Computed values

Task: estimate the the Bethe-Salpeter equation for an X-ray absorption spectrum (on r²SCAN's bands) result for ordered Mg₀.₁₂₅Zn₀.₈₇₅O (space group No. 156).
Answer: BSE-calculated cross-section σ at the first peak of the oxygen K-edge NEXAFS spectrum 1.80 Mb

Q: What does the Bethe-Salpeter equation for an X-ray absorption spectrum (on r²SCAN's bands) give for LT-zirconium molybdate (element: O, site: O4) (remark: at one of O's 6 sites)?
A: The BSE-calculated cross-section σ at the first peak of the oxygen K-edge NEXAFS spectrum is 4.27 Mb.